Calculated properties

Q: What does SevenNet-0 (machine-learned potential) give for CuInCr2Se6 [R3, rhombohedral] (remark: doubtful: it relaxed to a cell whose proportions differ from the given one's by over 8%)?
A: The unit cell volume (hexagonal axes) is 663.5 Å³, the number of atoms in the cell is 30 and the volume per atom is 22.12 Å³.

Q: What does PET-OMAD-S (machine-learned potential) give for fluorite-type CoSi2?
A: The unit cell volume (Z = 4) is 150.0 Å³ and the volume per atom is 12.50 Å³.